Calculated properties

Calculations on cubic perovskite BaNbO3 (space group Pm-3m) with DFT-r2SCAN yield an imaginary part of the interband dielectric function at 3 eV of 0.54 and an imaginary part of the interband dielectric function at 5 eV of 3.0.
Calculations on Ba2LaAu (space group P4mm) with r2SCAN+rVV10 yield a volume of 41.6 Å³ per atom.